compound  symmetry  system  theory  remark  computed energy gap [eV]  expt.
Ni6CrMg  P4/mmm  -  DFT-r2SCAN  -  0.00  -
ordered PtS0.5Se1.5  Pm  two-dimensional crystal, 2 monolayers  r²SCAN+rVV10  -  0.70  -
SnTiCa2PN3  Pm  -  HSEsol  -  0.77  -
SnAu2SrSe4  C2221  -  DFT-HSE06  -  1.28  -
NiGeSbO6  P-31c  -  r²SCAN+U  -  0.27  -
Mn3Ba5O12Cl  P63/m  -  DFT-HSE06  -  3.60  -
cadmium monoxide (CdO)  Fm-3m  (110)-plane biaxial strain: +1%  DFT-r2SCAN  doubtful: the gap is so narrow that the bands may be crossed or inverted  0.04  unstrained CdO (rocksalt, Fm-3m): band gap = 0.84 eV (300 K, indirect)
NiPt3  C2/m  -  DFT-HSE06  -  0.00  -